formula & symmetry & functional & remark & calculated energy gap for the semiconducting spin direction [eV] \\
\hline
Ag$_2$CuMnCl$_6$ & R3, no. 146 & r2SCAN+U+rVV10 & - & 3.29 \\
Cs$_3$LiU$_2$S$_6$ & C2/m, no. 12 & r2SCAN+rVV10 & - & 3.13 \\
ErAgUS$_4$ & Imma, no. 74 & r2SCAN+rVV10 & 4f levels left out & 2.19 \\
Na$_3$Mn$_2$Cl$_8$ & C2/m, no. 12 & r2SCAN+U+rVV10 & - & 4.37 \\